Calculated properties

We ran r2SCAN+rVV10 on Y6Rh2Te3S (C2/m) and found that its stiffness coefficient c11 is 116 GPa, its stiffness coefficient c12 is 44.6 GPa, its stiffness coefficient c13 is 51.3 GPa, its stiffness coefficient c22 is 117 GPa, its stiffness coefficient c23 is 51.6 GPa and its stiffness coefficient c33 is 120 GPa.
When tetragonal GaPdRhHf (I4̄m2, No. 119) is calculated with r2SCAN, the stiffness coefficient c11 is 214 GPa, the stiffness coefficient c12 is 192 GPa, the stiffness coefficient c13 is 152 GPa, the stiffness coefficient c33 is 276 GPa, the stiffness coefficient c44 is 71.7 GPa and the stiffness coefficient c66 is 142 GPa.